{"formula": "CaFe₂Ge₂O₈", "sg": "P-3, trigonal", "xc": "DFT-r2SCAN", "magnetic moment [μB/formula unit]": 0.00}
{"formula": "monazite cerous phosphate", "xc": "RPBE", "magnetic moment [μB/formula unit]": 1.00}
{"formula": "Cs3YBi2", "sg": "Ibam", "xc": "r2SCAN+rVV10", "magnetic moment [μB/formula unit]": 0.00}
{"formula": "cubic Laves phase LaIr₂", "xc": "DFT-r2SCAN", "magnetic moment [μB/formula unit]": 0.00}
{"formula": "BaPdH₂", "sg": "P4/mbm, tetragonal", "xc": "DFT-r2SCAN", "magnetic moment [μB/formula unit]": 0.00}
{"formula": "MnV(BO3)2", "sg": "R-3", "xc": "r2SCAN+U", "magnetic moment [μB/formula unit]": 0.00}
{"formula": "TlLa₄AlTiTa₄O₂₀", "sg": "P-1, triclinic", "xc": "DFT-r2SCAN", "magnetic moment [μB/formula unit]": 0.00}
{"formula": "MnFe₆Ge₆", "sg": "P6/mmm, hexagonal", "xc": "SOGGA", "magnetic moment [μB/formula unit]": 14.47}
{"formula": "TaCu6Ga4Al2", "sg": "Immm", "xc": "DFT-r2SCAN", "magnetic moment [μB/formula unit]": 0.00}
{"formula": "YTh₄", "sg": "Immm, orthorhombic", "xc": "DFT-r2SCAN", "magnetic moment [μB/formula unit]": 0.00}
{"formula": "LuTiO3", "sg": "Cc", "xc": "DFT-r2SCAN", "remark": "the magnetic order is undecided", "magnetic moment [μB/formula unit]": 0.33}
{"formula": "Ru₂Co₃Ga", "sg": "Cmmm, orthorhombic", "xc": "vdW-DF-cx", "remark": "another spin order may be lower", "magnetic moment [μB/formula unit]": 2.68}
{"formula": "Al₂Ge₃N₄", "sg": "Pca2₁, orthorhombic", "xc": "DFT-r2SCAN", "magnetic moment [μB/formula unit]": 0.00}
{"formula": "TlYS₂", "sg": "R-3m, rhombohedral", "xc": "DFT-r2SCAN", "magnetic moment [μB/formula unit]": 0.00}
{"formula": "Ni3Pd3AgBi", "sg": "Amm2", "xc": "DFT-PBEsol", "remark": "another spin order may be lower", "magnetic moment [μB/formula unit]": 0.92}
{"formula": "tungsten(IV) oxide", "sg": "P6₃/mmc, hexagonal", "xc": "r2SCAN+U", "magnetic moment [μB/formula unit]": 0.00}
{"formula": "potassium vanadium trioxide", "sg": "Pbcm, orthorhombic", "xc": "r2SCAN+rVV10", "magnetic moment [μB/formula unit]": 0.00}
{"formula": "Ruddlesden-Popper Sr₃Fe₂O₆", "xc": "DFT-PBE", "remark": "other calculations of this phase find no net moment", "magnetic moment [μB/formula unit]": 8.62}
{"formula": "CuAl₃O₆", "sg": "R-3, rhombohedral", "xc": "DFT-r2SCAN", "remark": "the magnetic order is undecided", "magnetic moment [μB/formula unit]": 2.0}
{"formula": "iron cobaltite", "sg": "Imma, orthorhombic", "xc": "DFT-HSE06", "magnetic moment [μB/formula unit]": 2.00}
{"formula": "Fe₇InN₂", "sg": "P4/mmm, tetragonal", "xc": "DFT-r2SCAN", "remark": "another spin order may be lower", "magnetic moment [μB/formula unit]": 17.05}
{"formula": "Cd₅CrNi₂O₈", "sg": "P4/mmm, tetragonal", "xc": "DFT-r2SCAN", "remark": "another spin order may be lower", "magnetic moment [μB/formula unit]": 6.50}
{"formula": "Hf₅Mn₄Cu", "sg": "P4/mmm, tetragonal", "xc": "SOGGA", "magnetic moment [μB/formula unit]": 0.00}
{"formula": "CrWCl6", "sg": "Pmma", "xc": "r2SCAN+U+rVV10", "magnetic moment [μB/formula unit]": 0.00}